Calculated properties

cubic Cu3CaTe4 (P-43m); LDA; cell volume V (Z = 1): 189.9 Å³
MgLu3C (Pm-3m); PBEsol; unit-cell volume (Z = 1): 109.8 Å³
MoZnAl2 (I-4m2); mBEEF; unit-cell volume: 114.4 Å³; number of atoms in the cell: 8
tetragonal Ag9Te4 (I4122); r2SCAN+rVV10; volume of the conventional unit cell (Z = 4): 1183 Å³
triclinic Cs4NiP2S8 (P-1); r2SCAN+rVV10; volume of the conventional unit cell (15 atoms): 444.3 Å³
tetragonal HfZr2CN2 (I4mm); PBE; cell volume V (Z = 2): 147.5 Å³
orthorhombic ordered Hf0.5Ti0.5Ge (Pmn21); PET-OMAD-S (machine-learned potential); unit cell volume (8 atoms): 133.9 Å³
orthorhombic Li2CdGeS2Te2 (Fmm2); PET-MAD-S 1.6 (machine-learned potential); conventional cell volume: 824.8 Å³; number of formula units Z: 4; volume per atom: 25.77 Å³
orthorhombic YHfB4 (Immm); r²SCAN; unit cell volume (12 atoms): 131.2 Å³
tetragonal LiPd4H3 (I-4m2); PBEsol; unit cell volume (16 atoms): 159.5 Å³
cubic Pd2FeSn (Fm-3m); r²SCAN; volume of the unit cell: 253.0 Å³; number of atoms in the cell: 16; volume per atom: 15.81 Å³
BaAg2TiS4 (I222); r²SCAN; cell volume V: 386.7 Å³; number of formula units Z: 2; volume per atom: 24.17 Å³
tetragonal ordered Mg0.75Zn0.25O (P4/mmm); PW91; volume of the conventional unit cell (8 atoms): 78.83 Å³
trigonal Mg2BeZn3Te6 (P3m1); PET-MAD-S 1.6 (machine-learned potential); unit cell volume: 349.9 Å³; number of formula units Z: 1
triclinic C16H14O5 (P-1); r2SCAN+rVV10; cell volume V: 629.3 Å³; number of atoms in the cell: 70
cubic LuRh2In (Fm-3m); r²SCAN; unit cell volume (16 atoms): 278.1 Å³